Calculated properties

| crystal | space group | case | theory | remark | result | experiment |
|---|---|---|---|---|---|---|
| CuZn2AlS4 | I-42m, No. 121 | Zn antisite on the Cu site | r2SCAN with HSE06 band edges | further charges may be stable | transition level above valence band (+1/-1) 3.00 eV; transition level below conduction band (+1/-1) 0.08 eV | - |
| ZnC2O4 | P21/c, No. 14 | missing C atom | r2SCAN with HSE06 band edges | - | transition level above valence band (+1/0) 1.26 eV; transition level below conduction band (+1/0) 3.92 eV; transition level above valence band (0/-1) 2.81 eV; transition level below conduction band (0/-1) 2.37 eV; transition level above valence band (-1/-2) 3.13 eV; transition level below conduction band (-1/-2) 2.05 eV | - |
| NiPdB | P21/m, No. 11 | - | r²SCAN | - | quadrupole coupling size (Pd) 63.7 MHz; highest NQR line (Pd) 18.3 MHz; field gradient Vzz (B) 0.50 ×10²¹ V/m²; field gradient's asymmetry (B) 0.68; quadrupole coupling size (B) 0.493 MHz; highest NQR line (B) 0.265 MHz | - |
| Sc2HfAl9 | P4/mmm, No. 123 | - | PBEsol + spin-orbit coupling | - | plasma energy (a) 5.4 eV; plasma energy (c) 5.3 eV | - |
| wolframite-type InVO4 | P2/c, No. 13 | - | r2SCAN + spin-orbit coupling | - | undoped conductivity over relaxation time (900 K) 4.9e-05 ×10¹⁸ per Ω m s | - |
| CaLa2O4 | Fd-3m, No. 227 | - | HSE06+BSE | doubtful | binding energy of the lowest direct exciton 0.593 eV; refractive index at 589 nm with excitons 2.000 | - |
| TaNiAs | Pnma, No. 62 | conduction-band electrons | HSE06 + spin-orbit coupling | - | Seebeck coefficient at 900 K (doping 1e+18 per cm³) 15 μV/K; Seebeck coefficient at 900 K (doping 1e+19 per cm³) 12 μV/K; Seebeck coefficient at 900 K (doping 1e+20 per cm³) -10 μV/K; Seebeck coefficient at 900 K (doping 1e+21 per cm³) -90 μV/K | - |
| CoMnCrO4 | P4122 | - | r2SCAN+U | without LO-TO splitting | top optical phonon 675 cm-1 | - |
| La6Os2PtBr3 | C2/m, No. 12 | 189Os Mössbauer effect | r2SCAN+rVV10 | - | isomer shift against a source of ¹⁸⁹Ir (Os) -3.26 mm/s | - |
| ScAu6Si2 | P4/mmm, No. 123 | - | r²SCAN | - | unscreened plasma energy of free electrons 5.14 eV; plasmonic quality −ε1/ε2 at 633 nm 0.27; sunlight absorbed by an opaque piece 35 %; daylight through a 10 nm film 27 %; width of hyperbolic range 0.00 eV; mean interband ε2 from 800 to 2500 nm 40 | - |
| Zn2Si2Bi3Sb | C2, No. 5 | - | PBEsol | - | lowest optical phonon at the zone centre (negative if imaginary) 33.79 cm⁻¹ | - |
| Mg3Si6P8 | P4332, No. 212 | missing Si atom, under the most favorable growth conditions for the defect | r2SCAN with HSE06 band edges | further charges may be stable | formation energy with Fermi level in mid gap 1.75 eV | - |
| MgAg12Ga3 | P4/mmm | - | r²SCAN | - | calculated band gap 0.00 eV | - |
| AgNiFeF6 | P-31c | - | r2SCAN+U | without LO-TO splitting | top optical phonon 520 cm-1 | - |
| C10H10Br2CdN6O2 | P-1, No. 2 | - | evGW0@PBEsol | - | calculated band gap 4.96 eV | - |
| Sc3NiCu2 | Cmmm | at 8 GPa | CHGNet 0.3.0 (machine-learned potential) | - | lowest optical phonon at the zone centre (negative if imaginary) 36.99 cm⁻¹ | - |
| Ba2MgGa | Cmcm, No. 63 | - | r²SCAN | - | shear modulus 13.7 GPa; Young's modulus 34.4 GPa; Poisson ratio 0.25; density 4.35 g/cm³; hydrostatic bulk modulus 23.4 GPa; universal anisotropy index 0.80 | - |
| LiCu3 | Pm-3m, No. 221 | [110]–[001] shear strain: +3.6% | vdW-DF2 | doubtful | density of states within about 0.2 eV of the Fermi level 0.358 states/eV per atom; mean Fermi velocity 7.629 10⁵ m/s | - |
| (C4H4N2)(C2I2) | P-1 | - | r2SCAN+rVV10 | - | calculated band gap 2.49 eV | - |
| RbAgSiCl6 | P312 | at 2 GPa | HSE06 | - | onset of strong absorption (10 per μm) 6.515 eV; reflectance at 589 nm 7.067 %; refractive index at 589 nm 1.724; extinction coefficient at 589 nm 0.000; refractive index at 193 nm 2.094; extinction coefficient at 193 nm 0.116 | - |
| V6PS | Pm-3, No. 200 | - | r²SCAN | - | shear modulus 136 GPa; Young's modulus 338 GPa | - |
| Zn2In2S5 | R3m, No. 160 | substitutional Cd on the Zn site (site 1 of 2), 1-in-8 replacement | HSE06+D3(BJ) | - | calculated widest gap near the Fermi level 1.208 eV; calculated gap between filled and empty levels 1.208 eV | undoped Zn2In2S5 (IIIa, R3m): band gap = 2.7 eV (300 K, direct, E perpendicular to c, absorption) |
| Cr2Co5Ni4 | C2/m, No. 12 | - | r²SCAN | - | field gradient Vzz (Cr) -1.07 ×10²¹ V/m²; field gradient's asymmetry (Cr) 0.32; quadrupole coupling size (Cr) 3.86 MHz; highest NQR line (Cr) 1.96 MHz | - |
| melt-quenched amorphous Sb41Se59 | - | - | r2SCAN+rVV10 | a learned potential made the glass | density 5.23 g/cm³ | - |